We ran PET-OMat-S (machine-learned potential) on Fe<sub>3</sub>Ni in P4/mmm, tetragonal and found that its unit-cell volume is 46.24 Å³ and its number of formula units Z is 1.
When La3Si2O in P-1 is calculated with r²SCAN+rVV10, the unit-cell volume (12 atoms) is 302.9 Å³ and the volume per atom is 25.24 Å³.
When NiAsTe in P2<sub>1</sub>3, cubic is calculated with r²SCAN+rVV10, the unit-cell volume (12 atoms) is 222.4 Å³.
When GaAlPSb in Pmm2 is calculated with r²SCAN+SOC, the unit-cell volume is 97.97 Å³, the number of formula units Z is 1 and the volume per atom is 24.49 Å³.
We ran MACE-MPA-0 (machine-learned potential) on CuPt<sub>2</sub>NiAl<sub>4</sub> in Pmmm, orthorhombic (remark: doubtful: it relaxed to a cell whose proportions differ from the given one's by over 8%) and found that its unit-cell volume (Z = 1) is 108.8 Å³.
We ran DFT (PBE) on IrCo<sub>4</sub> in C2/m, monoclinic and found that its unit-cell volume is 118.1 Å³ and its number of formula units Z is 2.
When LaPbO<sub>2</sub>Br in I4mm, tetragonal is calculated with revTPSS, the unit-cell volume is 219.7 Å³ and the number of formula units Z is 2.
We ran DFT (r2SCAN) on Mg<sub>3</sub>CuIn<sub>2</sub> in P4/mmm, tetragonal and found that its unit-cell volume is 121.0 Å³ and its number of atoms in the cell is 6.
We ran DFT (PBEsol) on B<sub>4</sub>NP<sub>2</sub>As in R3m, rhombohedral and found that its unit-cell volume (hexagonal axes, 24 atoms) is 256.0 Å³ and its volume per atom is 10.67 Å³.
When NiZnAs<sub>2</sub>Te<sub>2</sub> in Pmn2<sub>1</sub>, orthorhombic is calculated with DFT (PBE), the unit-cell volume (Z = 2) is 316.2 Å³ and the volume per atom is 26.35 Å³.
We ran DFT (PBEsol) on AgInGeTeS3 in P1 and found that its unit-cell volume (7 atoms) is 182.5 Å³ and its volume per atom is 26.07 Å³.
When BeCr<sub>3</sub>O<sub>6</sub> in P2<sub>1</sub>, monoclinic is calculated with r²SCAN+U, the unit-cell volume is 184.0 Å³, the number of formula units Z is 2 and the volume per atom is 9.200 Å³.
We ran AM05 on metallic lithium in Fm-3m, cubic and found that its unit-cell volume is 80.56 Å³, its number of atoms in the cell is 4 and its volume per atom is 20.14 Å³.
When Cd<sub>4</sub>SeSPo<sub>2</sub> in I-4, tetragonal is calculated with HISS+SOC, the unit-cell volume is 510.7 Å³ and the number of formula units Z is 2.
We ran DFT (PBEsol) on Au in Fm-3m and found that its unit-cell volume (4 atoms) is 67.89 Å³.
When MgMnSe<sub>2</sub> in P-4m2, tetragonal is calculated with PBE+U, the unit-cell volume is 107.9 Å³ and the number of formula units Z is 1.
When stannite-type copper manganese tin selenide is calculated with DFT (PBEsol), the unit-cell volume (16 atoms) is 366.6 Å³.
We ran DFT (r2SCAN) on Rb3Au3Bi2 in R-3m and found that its unit-cell volume (hexagonal axes) is 828.5 Å³ and its number of formula units Z is 3.
When TiSi<sub>2</sub>O<sub>6</sub> in C2, monoclinic is calculated with rigid-ion Morse (force field), the unit-cell volume is 258.4 Å³ and the number of atoms in the cell is 18.
We ran DFT (PBEsol) on zinc-blende scandium(III) nitride in F-43m, cubic and found that its unit-cell volume is 113.4 Å³ and its number of atoms in the cell is 8.
We ran DFT (r2SCAN) on Zr<sub>2</sub>CO in I4<sub>1</sub>/amd, tetragonal and found that its unit-cell volume is 202.1 Å³ and its number of atoms in the cell is 16.
We ran DFT (r2SCAN) on Zr<sub>5</sub>In<sub>4</sub> in I4/mmm, tetragonal and found that its unit-cell volume (18 atoms) is 399.8 Å³ and its volume per atom is 22.21 Å³.
When Ca<sub>2</sub>PdZn<sub>2</sub> in C2/m, monoclinic is calculated with HISS, the unit-cell volume (10 atoms) is 226.1 Å³.
When SnSi<sub>4</sub>C<sub>3</sub>Ge<sub>2</sub> in Imm2, orthorhombic is calculated with GFN1-xTB (tight binding), the unit-cell volume is 326.8 Å³, the number of atoms in the cell is 20 and the volume per atom is 16.34 Å³.
When Cs<sub>2</sub>SF<sub>6</sub> in P4mm, tetragonal is calculated with DFT (r2SCAN), the unit-cell volume is 182.4 Å³, the number of formula units Z is 1 and the volume per atom is 20.27 Å³.
We ran PET-OMat-S (machine-learned potential) on Sc<sub>6</sub>Cr<sub>2</sub>CN in Fm-3m, cubic and found that its unit-cell volume (40 atoms) is 719.0 Å³.
We ran DFT (r2SCAN) on K<sub>2</sub>Pd(SO<sub>4</sub>)<sub>2</sub> in P-1, triclinic and found that its unit-cell volume is 216.4 Å³ and its number of formula units Z is 1.
We ran r²SCAN+rVV10 on C<sub>15</sub>H<sub>13</sub>ClN<sub>2</sub>OS in P-1, triclinic and found that its unit-cell volume (Z = 2) is 683.8 Å³.
We ran GFN1-xTB (tight binding) on InGaP<sub>2</sub> in P3m1, trigonal and found that its unit-cell volume (4 atoms) is 96.45 Å³.
When ZnGa<sub>4</sub>Se<sub>5</sub> in Cmcm, orthorhombic is calculated with HSE06+D3, the unit-cell volume (Z = 8) is 1957 Å³.
When Mo<sub>2</sub>Si<sub>2</sub>O<sub>7</sub> in C2/m, monoclinic is calculated with r²SCAN+U, the unit-cell volume (Z = 2) is 259.4 Å³ and the volume per atom is 11.79 Å³.
When La3CuSnSe7 in P63 is calculated with MACE-MPA-0 (machine-learned potential), the unit-cell volume (24 atoms) is 644.1 Å³.